Calculated properties

Task: estimate the r2SCAN+rVV10 with HSE06 band edges result for an iron dopant on a cadmium site (Fe_Cd) in HgCd₂S₃ [Cmc2₁] (in the growth that favours it most) (remark: further charges may be stable).
Answer: formation energy with Fermi level in mid gap 0.13 eV

Task: estimate the r2SCAN with HSE06 band edges result for a lutetium vacancy defect (Va_Lu) in zircon lutetium orthovanadate (in the growth that favours it most) (remark: further charges may be stable).
Answer: formation energy with Fermi level in mid gap 4.95 eV

Task: estimate the r2SCAN with HSE06 band edges result for a fluorine dopant on an oxygen site (F_O) in ZnMo₂O₇ [P2₁] (site 2a at 0.25 0.79 0.41, in the growth that favours it most).
Answer: formation energy with Fermi level in mid gap 0.20 eV

Task: estimate the r2SCAN+rVV10 with HSE06 band edges result for an indium-on-selenium antisite defect (In_Se) in Mg₂In₂Se₅ [P-3m1] (site 2d at 1/3 2/3 0.4, in the growth that favours it most) (remark: further charges may be stable).
Answer: formation energy with Fermi level in mid gap 2.55 eV

Q: What does r2SCAN with HSE06 band edges give for I on Te's site in SrCuTeF [P4/nmm] (in the growth that favours it most)?
A: The formation energy with Fermi level in mid gap is 1.75 eV.

Task: estimate the r2SCAN with HSE06 band edges result for interstitial N in GaAlN2 [I-42d] (in the growth that favours it most) (remark: further charges may be stable).
Answer: formation energy with Fermi level in mid gap 5.77 eV

Task: estimate the r2SCAN with HSE06 band edges result for a germanium-on-zinc antisite defect (Ge_Zn) in ordered ZnGe₀.₅Si₀.₅P₂ [I-4] (site 2a at 0 0 0, in the growth that favours it most) (remark: further charges may be stable).
Answer: formation energy with Fermi level in mid gap 0.94 eV

Q: What does r2SCAN with HSE06 band edges give for a calcium-on-platinum antisite defect (Ca_Pt) in Ca₂Pt₃O₈ [R-3m] (in equilibrium with the phases into which the crystal would decompose) (remark: further charges may be stable)?
A: The formation energy with Fermi level in mid gap is 1.54 eV.

Q: What does r2SCAN with HSE06 band edges give for Li on Zn's site in CuZn2GaS4 [I-42m] (in the growth that favours it most)?
A: The formation energy with Fermi level in mid gap is -0.12 eV.

Q: What does r2SCAN with HSE06 band edges give for a nitrogen vacancy defect (Vac_N) in ordered In₀.₇₅Ga₀.₂₅N [Cm] (site 2a at 0.43 0 0.1, in equilibrium with the phases into which the crystal would decompose) (remark: further charges may be stable)?
A: The formation energy with Fermi level in mid gap is 0.02 eV.

Task: estimate the r2SCAN with HSE06 band edges result for a nitrogen dopant on an oxygen site (N_O) in hexagonal barium monoaluminate [P6₃] (site 6c at 0.18 0.68 0.74, in the growth that favours it most) (remark: further charges may be stable).
Answer: formation energy with Fermi level in mid gap 2.12 eV

Task: estimate the r2SCAN with HSE06 band edges result for a rhodium dopant on a silicon site (Rh_Si) in 3C-silicon carbide (in the growth that favours it most) (remark: further charges may be stable).
Answer: formation energy with Fermi level in mid gap 4.22 eV

Task: estimate the r2SCAN+rVV10 with HSE06 band edges result for an interstitial hydrogen atom (Hᵢ) in Ba₂GeP₂ [P2₁/c] (in the growth that favours it most) (remark: further charges may be stable).
Answer: formation energy with Fermi level in mid gap 1.11 eV

Q: What does r2SCAN with HSE06 band edges give for an iron vacancy defect (Vac_Fe) in Ta₂FePtSn₂ [I-42d] (in the growth that favours it most) (remark: further charges may be stable)?
A: The formation energy with Fermi level in mid gap is 2.80 eV.

Task: estimate the r2SCAN with HSE06 band edges result for an oxygen dopant on a phosphorus site (O_P) in boron subphosphide (B₆P) [R-3m] (in the growth that favours it most).
Answer: formation energy with Fermi level in mid gap 3.04 eV

Q: What does r2SCAN+rVV10 with HSE06 band edges give for interstitial Mo in 3R-MoS2 [R3m] (in the growth that favours it most) (remark: further charges may be stable)?
A: The formation energy with Fermi level in mid gap is 2.90 eV.

Q: What does r2SCAN with HSE06 band edges give for an oxygen vacancy defect (Vac_O) in dicalcium hexaborate (Ca₂B₆O₁₁) [P2₁/c] (site 4e at 0.07 0.2 0.15, in the growth that favours it most) (remark: further charges may be stable)?
A: The formation energy with Fermi level in mid gap is 2.10 eV.

Task: estimate the r2SCAN with HSE06 band edges result for Tm on Zn's site in Zn2AlO2N [Cmc21] (in equilibrium with the phases into which the crystal would decompose).
Answer: formation energy with Fermi level in mid gap 0.68 eV

Q: What does r2SCAN with HSE06 band edges give for a magnesium-on-tin antisite defect (Mg_Sn) in chalcopyrite MgSnP₂ (in the growth that favours it most) (remark: further charges may be stable)?
A: The formation energy with Fermi level in mid gap is 1.67 eV.

Task: estimate the r2SCAN with HSE06 band edges result for a selenium vacancy defect (Vac_Se) in ordered AgGaSe₀.₅S₁.₅ [C2] (in the growth that favours it most).
Answer: formation energy with Fermi level in mid gap 1.81 eV

Task: estimate the r2SCAN with HSE06 band edges result for Li on Hg's site in HgBeS2 [Pna21] (in the growth that favours it most).
Answer: formation energy with Fermi level in mid gap -0.13 eV

Task: estimate the r2SCAN with HSE06 band edges result for a fluorine dopant on an oxygen site (F_O) in BaSbO₂Cl [Cmcm] (in the growth that favours it most) (remark: further charges may be stable).
Answer: formation energy with Fermi level in mid gap 1.16 eV

Task: estimate the r2SCAN with HSE06 band edges result for a zirconium dopant on a lanthanum site (Zr_La) in orthorhombic lanthanum scandate [Pnma] (in the growth that favours it most).
Answer: formation energy with Fermi level in mid gap -0.15 eV

Task: estimate the r2SCAN with HSE06 band edges result for Ga on Cu's site in CuHg2GaS4 [I-4] (in the growth that favours it most) (remark: further charges may be stable).
Answer: formation energy with Fermi level in mid gap -0.09 eV